First-principles data

Within HSE06+D3(BJ), the point defect Se_Br in ZrIBr2 (No. 63) (1 in 16) is found to have an electronic density of states near the Fermi level (within about 0.4 eV) of 0.081 states/eV per atom. CoRuPd2Si2 (No. 115) was studied in HSE06 hybrid DFT, where its electronic density of states near the Fermi level (within about 0.4 eV) equals 0.212 states/eV per atom, its spin polarization ratio near the Fermi energy equals -40.70 % and its largest atomic spin magnetic moment equals 2.007 Bohr magnetons.